Computed values

Compound, Symmetry, System, Theory, Remark, Result
trigonal DyAl3Cl12 (dysprosium aluminum chloride), No. 151, -, DFT (r2SCAN), -, refractive index for light polarized perpendicular to the c axis 1.584; n_c 1.567
tetragonal Ta-Mn-Pt compound TaMnPt6, No. 123, -, PET-OMat-S (machine-learned potential), -, modulus of rigidity (Hill average) 95.33 GPa; Hill-averaged Young's modulus 250.6 GPa; single-crystal elastic constant C11 367.8 GPa; single-crystal elastic constant C12 130.2 GPa; single-crystal elastic constant C13 179.8 GPa; single-crystal elastic constant C33 313.0 GPa
Hf2NiSi3, Fmmm, -, DFT (r2SCAN), -, atomic volume 15.3 Å³ per atom
zircon-type VLaO4, -, point defect Si_V, r2SCAN with HSE06 band edges, further charges may be stable, unpaired-electron count n_unp at a net charge of 0 1; unpaired-electron count n_unp at a net charge of -1 0.00
monoclinic CrZr2S4 (chromium zirconium sulfide), No. 12, -, DFT (r2SCAN), -, maximum ρλ over the transport axes 89.5 ×10⁻¹⁶ Ω m²
AgZn11Ga17, Cm, -, DFT (r2SCAN), -, average partial charge on silver by Bader partitioning -0.33 e; average partial charge on zinc by Bader partitioning 0.01 e; average partial charge on gallium by Bader partitioning 0.01 e
cubic Ti-Co compound TiCo, No. 221, -, WC, doubtful: the cell isn't fully relaxed, atomic volume 12.7 Å³ per atom
hexagonal CsAs (cesium arsenide), No. 189, -, r2SCAN+rVV10, -, hole effective mass m_h* in the (001) plane 1.2 m0; hole effective mass along c 0.65 m0
orthorhombic VSmO3 (001) surface, -, "terminated by 2 O, with O beneath, from the bulk band edges", hybrid DFT (HSE06), 4f levels left out, surface electron affinity (EA) 2.05 eV
Nb3Rh4Cu, Pmma, -, DFT (r2SCAN), -, spectral extent of optical hyperbolicity 0.00 eV; avg. Im ε_inter for λ from 800 to 2500 nm 67
hcp Cs, -, -, DFT (r2SCAN), -, number of electrons in occupied 5p states per Cs atom 6.0; E_F-referenced center of mass of the occupied Cs 5p partial DOS -11.27 eV
trigonal Ba2SrS3 (barium strontium sulfide), No. 164, -, r2SCAN+rVV10, -, root-mean-square displacement of Ba along one axis at 298 K 0.097 Å; root-mean-square displacement of Sr along one axis at 298 K 0.097 Å; root-mean-square displacement of S along one axis at 298 K 0.101 Å
cubic LiRhPtSi (lithium rhodium platinum silicide), No. 216, -, DFT (r2SCAN), -, N(E_F) with SOC 0.31 per eV per atom; E_coh with spin-orbit coupling 5.00 eV per atom
tetragonal BaTe3 (barium telluride), No. 113, -, hybrid DFT (HSE06), -, calculated direct band gap 1.60 eV; calculated fundamental gap including spin–orbit effects 1.40 eV
tetragonal Ca2NiRh4Sb3 (calcium nickel rhodium antimonide), No. 115, -, DFT (r2SCAN), -, net spin moment 0.11 Bohr magnetons per atom
CaSrNF, R3m, -, hybrid DFT (HSE06), -, volumetric mass density 3.723 g/cc; mean nearest-neighbour (NN) spacing 2.507 Å; unit-cell edge length a 3.616 Å; c lattice constant 19.00 Å; average distance from the Ca site to its 3 nearest neighbors 2.403 Å